| formula | space group | case | method | proportion of states on the magnetic ions at the poorer edge of the DMFT band gap, defined as 0 if the gap is absent or set by a broad band [%] | electronic heat capacity coefficient by DMFT [mJ/(mol K²)] |
|---|---|---|---|---|---|
| intermetallic Y3FeNi | C2/m, monoclinic | double counting: fixed, bands: r2scan, kelvin: 600 | r2SCAN+DMFT at 600 K with a fixed double counting | 0.00 | 17.0 |
| Ti6Bi2P (titanium bismuth phosphide) | P-62m, hexagonal | - | r2SCAN+DMFT at 600 K with a fixed double counting | 0.00 | 21.69 |